| formula | space group | case | functional | remark | result |
|---|---|---|---|---|---|
| orthorhombic CsCeCuS3 | #63 | n-type carriers | r2SCAN + spin-orbit coupling | The undoped crystal's own electrons and holes change the coefficient by 10 μV/K or more up to 10¹⁹ per cm³ at 600 K and up to 10²⁰ at 900 K, and the second set's often at heavier doping and lower temperature too. Those values, of which some even have their sign reversed, hang on the gap, and on giving electrons and holes the same relaxation time. r2SCAN usually makes a gap too narrow; The electrons are so heavy that they may hop rather than move in bands, which the calculation assumes | Seebeck coefficient at 600 K (doping 1e+18 per cm³) 543 μV/K; Seebeck coefficient at 600 K (doping 1e+19 per cm³) -436 μV/K; Seebeck coefficient at 600 K (doping 1e+20 per cm³) -471 μV/K; Seebeck coefficient at 600 K (doping 1e+21 per cm³) -277 μV/K |
| tetragonal Ni2RuZnN | #123 | - | r2SCAN meta-GGA | - | nearest neighbours (Ni–N) 1.89 Å; nearest neighbours (Ru–N) 1.96 Å; nearest neighbours (Ru–Zn) 2.67 Å |
| orthorhombic AgNiAuO4 | #74 | - | r2SCAN+U | - | sizes of spin moments (with spin-orbit coupling, Ni) 1.62 μB; net spin moment (with spin-orbit coupling) 1.71 μB per formula unit |
| Sc5Mg2Rh2Cu | P4/mbm | - | r2SCAN meta-GGA | - | states at the Fermi level 0.78 per eV per atom |
| Cu3TaTe4 | P-43m | - | r2SCAN+rVV10 | - | mean electron mass 1.00 m_e |
| orthorhombic Ba3Ag3InTe6 | #36 | - | HSE06 hybrid DFT | - | calculated least direct gap 1.33 eV; calculated band gap with spin-orbit coupling 1.17 eV; calculated least direct gap with spin-orbit coupling 1.17 eV |
| monoclinic Ca3CuIrO6 | #15 | - | r2SCAN meta-GGA | - | electron density of states mass 16 m_e; effective density of conduction states at 300 K 1.6e+21 per cm³; distance to the next conduction band of its spin 0.40 eV; hole mass 3.5 m_e; hole density of states mass 3.9 m_e; effective density of valence states at 300 K 1.9e+20 per cm³ |
| FePdSi | P4/nmm | - | r2SCAN + spin-orbit coupling | - | orbital moments (spins along c, Si) 0.002 μB; orbital moments (spins along a, Si) 0.002 μB |
| Rh4Cu3Sb | I4/mmm | - | r2SCAN meta-GGA | - | elastic constant (C11) 337 GPa; elastic constant (C12) 93.2 GPa; elastic constant (C13) 186 GPa; elastic constant (C33) 257 GPa; elastic constant (C44) 106 GPa; elastic constant (C66) 15.1 GPa |
| ilmenite-type zinc metasilicate | - | - | r2SCAN meta-GGA | - | mean on site force constant (Zn) 165 N/m; mean on site force constant (Si) 490 N/m; mean on site force constant (O) 311 N/m |
| rhombohedral BaGe2NbN5 | #160 | - | r2SCAN meta-GGA | - | volume 14 Å³/atom |
| BiIrTe | P213 | electrons | r2SCAN + spin-orbit coupling | The undoped crystal's own electrons and holes change the coefficient by 10 μV/K or more up to 10¹⁸ per cm³ at 600 K and up to 10¹⁹ at 900 K, and the second set's often at heavier doping and lower temperature too. Those values hang on the gap, and on giving electrons and holes the same relaxation time. r2SCAN usually makes a gap too narrow. HSE06 gives these bands a gap of 0.86 eV | highest power factor over relaxation time (300 K) 22 ×10¹⁰ W/(m K² s); highest power factor over relaxation time (600 K) 65 ×10¹⁰ W/(m K² s); highest power factor over relaxation time (900 K) 100 ×10¹⁰ W/(m K² s) |
| Ta4WMo | P4/mmm | (110) surface, 9.1 Å film | HSE12s+SOC | - | work function 4.9 eV |
| rhombohedral Ba3YIrO6 | #167 | absolute temperature 600 K | r2SCAN meta-GGA | - | lattice thermal conductivity 3.0 W/(m K); isotopically pure lattice thermal conductivity 3.0 W/(m K); lattice thermal conductivity in 100 nm grains 2.4 W/(m K); lattice thermal diffusivity 1.2 mm²/s; isochoric heat capacity 2.45 MJ/(m³ K); heat capacity weighted anharmonic linewidth percent of frequency 3.7 |
| trigonal RbNaBiF6 | #163 | - | r2SCAN shifted to the HSE06 gap | - | direct absorption at 589 nm 0.00 per μm |
| cubic MgGeF6 (magnesium hexafluorogermanate) | #225 | hole transport | HSE06 + spin-orbit coupling | - | Seebeck coefficient at 300 K (doping 1e+18 per cm³) 810 μV/K; Seebeck coefficient at 300 K (doping 1e+19 per cm³) 612 μV/K; Seebeck coefficient at 300 K (doping 1e+20 per cm³) 414 μV/K; Seebeck coefficient at 300 K (doping 1e+21 per cm³) 217 μV/K |
| C6H17AsN2O5 | P-1 | - | r2SCAN+rVV10 | - | field gradient Vzz (As) -8.05 ×10²¹ V/m²; field gradient's asymmetry (As) 0.47; quadrupole coupling size (As) 60.5 MHz; highest NQR line (As) 31.4 MHz |
| trigonal Ac2SeSF2 | #164 | - | r2SCAN meta-GGA | - | electrons per atom (filled shells, S 3p) 4.6; band centre from the valence band top (filled shells, S 3p) -1.26 eV; electrons per atom (filled shells, F 2p) 5.4; band centre from the valence band top (filled shells, F 2p) -4.96 eV |
| K2Hg2Te2Se | C2/m | - | HSE06 hybrid DFT | - | calculated least direct gap 1.40 eV; calculated band gap with spin-orbit coupling 0.95 eV; calculated least direct gap with spin-orbit coupling 1.18 eV |
| Sr4O(SeO3)Se2 | Pm | interstitial H | r2SCAN with HSE06 band edges | - | zero phonon line (hole capture at charge 0) 2.18 eV; relaxation energy (hole capture at charge 0) 2.07 eV; mean phonon energy (hole capture at charge 0) 20 meV; lower bound on the Huang Rhys factor (hole capture at charge 0) 101.4; classical barrier to nonradiative capture (hole capture at charge 0) 0.00 eV |
| monoclinic Ca2MgWO6 (calcium magnesium tungstate) | #14 | - | r2SCAN meta-GGA | - | density 5.52 g/cm³; energy above competing phases -22 meV/atom; cohesive energy 6.10 eV/atom |
| orthorhombic CuMnVO4 | #63 | - | r2SCANh | - | calculated band gap 2.1 eV |
| Cu2HgSiS4 | Pmn21 | - | DFT-LDA | - | volume 18 Å³/atom |
| trigonal Sr3Fe2TiO9 | #164 | - | r2SCAN+U | - | colour CIELAB (L*) 47; colour CIELAB (a*) 3; colour CIELAB (b*) -14; colour CIELAB (C*) 15 |
| AuAlS2 | R-3m | holes | r2SCAN + spin-orbit coupling | - | highest power factor over relaxation time (with a coefficient of at least 100 microvolt per K, 300 K) 29 ×10¹⁰ W/(m K² s) |
| GdV0.5Ti0.5O3 | #62 | random substitutional alloy | HSE06 hybrid DFT | - | calculated band gap 1.1 eV |
| Mg8Pd2Sn3 | Cmmm | - | optB86b-vdW | - | calculated band gap 0.0 eV |
| tetragonal HfPd12Sn3 | #123 | - | r2SCAN meta-GGA | - | field gradient Vzz (Hf) 1.54 ×10²¹ V/m²; field gradient's asymmetry (Hf) 0.00; quadrupole coupling size (Hf) 125 MHz; highest NQR line (Hf) 26.9 MHz |
| YRh4B | P6/mmm | - | r2SCAN meta-GGA | - | interband ε2 (3 eV) 15; interband ε2 (5 eV) 6.3 |
| rhombohedral LuBiO2 | #166 | hole transport | HSE06 + spin-orbit coupling | - | Seebeck coefficient at 600 K (doping 1e+18 per cm³) -1 μV/K; Seebeck coefficient at 600 K (doping 1e+19 per cm³) -1 μV/K; Seebeck coefficient at 600 K (doping 1e+20 per cm³) -1 μV/K; Seebeck coefficient at 600 K (doping 1e+21 per cm³) -2 μV/K |
| cubic yttrium oxide | #206 | (Hf_Y–Ca_Y) defect complex | HSE06 hybrid DFT | the host may rearrange around Ca_Y(+1) | binding energy (positive if they attract) (Fermi level at the host's own trapped hole's level) -0.08 eV |
| rhombohedral CaMgP2Se6 | #146 | - | r2SCAN+rVV10 | - | bulk over shear modulus 1.60; longitudinal sound speed 3.42 km/s; transverse sound speed 2.00 km/s; mean sound speed 2.22 km/s; Debye temperature 225 K; minimum lattice thermal conductivity 0.48 W/(m K) |